Computed values

Cu2ZnCdGa2S6 (space group P1, #1), ε_biax = +2.4% in the (001) plane | GW (G0W0 from PBE) | calculated energy band gap 0.9 eV
Y2RhAu (space group P4/mmm) | DFT-r2SCAN | Fermi-level density of states g(EF) in the presence of SOC 0.53 per eV per atom
CrNiIr2 (space group I4/mmm, #139) | r2SCAN + spin-orbit coupling | orbital moment per Ni atom (M ∥ c) 0.050 μ_B | chromium orbital moment m_orb for S ∥ a 0.036 μ_B
CaAl2/3C-SiC(110) Schottky junction | r2SCAN with HSE06 band edges (remark: this method failed its lab check) | barrier height ΦBn 0.71 eV | barrier height ΦBp 1.51 eV
Sc2AuAg (space group Pmma, #51) | DFT-PBEsol | E_f -0.4 eV atom⁻¹
Sr4Ta2O9 (space group P63/m, #176), O-site F (FO), Wyckoff position 12i (0.08, 0.35, 0.6), at the chemical potential limit that most favours the defect | r2SCAN with HSE06 band edges | formation energy with the Fermi level at midgap -0.18 eV
Ca2Ir4InGe3 (space group P-4m2) | DFT-r2SCAN | modulus of elasticity in shear 43.6 GPa | Young's modulus E 119 GPa | ν 0.36 | calculated density 10.5 g/cm^3 | K 141 GPa | elastic anisotropy (universal index) 0.23
MgIr2Ga (space group P4/mmm, #123) | DFT-r2SCAN | real permittivity ε′ at 633 nm 2.1 | optical dielectric constant (imaginary part, 633 nm) 14
KBS4O12Cl4 (space group Cc, #9) | DFT-r2SCAN | absolute value of eQV_zz/h at the boron nucleus 0.103 MHz | frequency of the uppermost B NQR line 0.053 MHz
ZrNbTi6Si8 (space group P2/m), neutral Si vacancy (next to 1 Nb, 4 Si, 5 Ti and 2 Zr), 32-atom cell | BEEF-vdW | DOS near EF (about ±0.4 eV) 0.670 states/eV per atom
FeSb3(PO4)6 (space group R3, #146) | DFT-HSE06 | maximum absolute site-projected moment within Fe spheres 4.14 μ_B
La2AlGe (space group Amm2, #38) | MACE-MPA-0 (machine-learned potential) | lowest optical phonon frequency at Γ (imaginary shown as negative) 68.87 1/cm
Ba2Mg3Al (space group R-3m, #166) | SevenNet-0 (machine-learned potential) | E_f -0.1 eV atom⁻¹
C8H4N16O2 (space group P21/c, #14) | r2SCAN+rVV10 | volume per atom 11 A^3/atom
Y3MgN (space group Cmmm, #65) | DFT-r2SCAN | λ_dip (reflectance) 700 nm | dip reflectance 41 %
orthorhombic perovskite NaOsO3 | DFT-r2SCAN | E_f -1.4 eV atom⁻¹
Cs2SiS3 (space group C2/m, #12), bands: hse06, direction: fastest, kelvin: 300, field: 100, length: 50, mass: 0.335, alpha: 0.5 | ensemble Monte Carlo (on r2SCAN's valleys corrected by HSE06, with an input set by hand) (remark: with an input chosen by hand) | electron drift velocity vd at E = 100 kV/cm 0.31 10⁷ cm/s | mean electron energy ⟨E⟩ (F = 100 kV/cm) 0.045 eV | average electron velocity over the first 50 nm at 100 kV/cm 0.304 10⁷ cm/s | electron drift mobility in the field direction from Monte Carlo simulation 32 cm²/Vs
Bi3Fe2SbO10 (space group P21, #4) | r2SCAN+U+rVV10 | calculated density 8.37 g/cm^3
Ti2MnIn (space group P4/mmm, #123) | DFT-r2SCAN | logarithmic volume derivative of the magnetic moment 2.35 | K 89.2 GPa
Fe6Ge2C (space group P4/mmm, #123) | DFT-r2SCAN | reflectivity for light of wavelength 450 nm 49 % | reflectivity for light of wavelength 550 nm 49 % | reflectivity for light of wavelength 633 nm 55 % | reflectivity for light of wavelength 650 nm 56 %
TaBTe (space group R-3m) | DFT-HSE06 | calculated energy band gap 0.0 eV
La8SiTe4S3 (space group R-3m) | r2SCAN+rVV10 | average volume of lanthanum atoms by Bader partitioning 23.9 Å^3 | average volume of silicon atoms by Bader partitioning 35.0 Å^3 | average volume of tellurium atoms by Bader partitioning 41.6 Å^3 | average volume of sulfur atoms by Bader partitioning 29.3 Å^3
Sr4BiI5 (space group C2/m, #12), Bi-on-I antisite (BiI), 2c site (0, 0, 0.5) | r2SCAN+rVV10 with HSE06 band edges | photoluminescence linewidth at 300 K for recombination of a conduction-band electron with the defect in charge state 0 0.35 eV
W2FePd (space group Cmme, #67) | DFT-r2SCAN | calculated density 14.85 g/cm^3 | E_compound − E_competing phases 118 meV atom⁻¹ | cohesive energy of the solid 6.12 eV atom⁻¹ | D(EF) 0.59 per eV per atom